Simulation summary

* iridium tetrafluoride (Fdd2, #43), (100)-plane biaxial strain: -1%: r2SCAN meta-GGA longest distance from Ir to its first shell of neighbours 2.018 Å, strain normal to the (100) plane 1.019 %